First-principles data

crystal; space group; theory; remark; result
Cu6GaO8; Fm-3m; DFT (r2SCAN); -; net magnetic moment 1.00 μB/formula unit
NaOsO3; Pnma; optB88-vdW; in its own antiferromagnetic order; net magnetic moment per f.u. 0.00 Bohr magnetons
MnNi5Pd2; Immm; DFT-PBE; -; total spin moment per formula unit 7.77 μB
Ca2IrGaO6; C2/m; DFT-PBEsol; other calculations of this phase find no net moment; total magnetization 1.63 μB per formula unit
K2TlAs5S9; P1; r²SCAN+rVV10; -; magnetic moment 0.00 μB/formula unit
La6Al7; R-3m; DFT (r2SCAN); -; total spin moment 0.48 μB/formula unit
Cs4RbBiNbO3; Cmc21; r²SCAN+rVV10; -; magnetic moment 0.00 μB per formula unit
Mg2NiCo2Se5; P-4m2; DFT (r2SCAN); -; net magnetic moment 0.00 μB/formula unit
ThTe2I2; C2/m; r²SCAN+rVV10; -; magnetic moment 0.00 μB per formula unit
Rb2ZnPdF6; I4/m; r²SCAN+rVV10; -; total spin moment 0.00 μB per formula unit
VMoSe2Te2; P-6m2; rVV10; another spin order may be lower; net magnetic moment 0.96 μB per formula unit
AgAlO2; Pna21; hybrid DFT (HSE06); -; magnetic moment 0.00 μB/formula unit
P8S19; P1; r²SCAN+D4; -; total magnetic moment 0.00 μB per formula unit
Sr16CrTe15O64; P2; DFT (r2SCAN); -; net magnetic moment 0.00 μB/formula unit
CuFeSe2; P-4m2; DFT (r2SCAN); -; magnetic moment 0.00 μB/formula unit
FeCo8; C2/m; DFT-PBEsol; another spin order may be lower; total magnetic moment 15.40 μB/formula unit